DFT results

[r²SCAN+rVV10] tetragonal Sr2CaWO6: cell volume (20 atoms) = 273.6 Å³, volume per atom = 13.68 Å³
[r²SCAN+rVV10] HgCd2Se3 (Cc, No. 9): cell volume = 686.2 Å³, number of formula units Z = 4
[DFT-r2SCAN] Cu2SeS (P3m1, No. 156): cell volume = 217.6 Å³, number of formula units Z = 3, volume per atom = 18.13 Å³
[DFT (LDA)] AuBi4 (Ccce, No. 68): cell volume (Z = 4) = 574.4 Å³
[DFT-r2SCAN] Zr8In4AlGa3 (I4/mmm): cell volume = 651.3 Å³, number of formula units Z = 2
[DFT-r2SCAN] Ir2SnSb2 (P63/mmc, No. 194): cell volume = 210.1 Å³, number of atoms in the cell = 10, volume per atom = 21.01 Å³
[MACE-MPA-0 (machine-learned potential)] Sc4Mn2Fe2Si3Ge (Pm) (remark: doubtful: it relaxed to a cell whose proportions differ from the given one's by over 8%): cell volume = 185.4 Å³, number of atoms in the cell = 12
[DFT-HSE06] LaNbO3(TeO3) (P-1): cell volume (36 atoms) = 522.4 Å³, volume per atom = 14.51 Å³
[DFT-r2SCAN] YTa7O19 (P-6c2): cell volume (Z = 2) = 664.7 Å³, volume per atom = 12.31 Å³
[DFT-PBEsol] ZrNbCo2Sn2 (P-4m2, No. 115): cell volume (6 atoms) = 107.2 Å³
[DFT-r2SCAN] yttrium carbodiimide (Y2(CN2)3) (R-3c, No. 167): cell volume (hexagonal axes) = 1072 Å³, number of atoms in the cell = 66
[PET-OMAD-S (machine-learned potential)] CdHg4S2Se3 (R3m): cell volume (hexagonal axes, 30 atoms) = 817.5 Å³, volume per atom = 27.25 Å³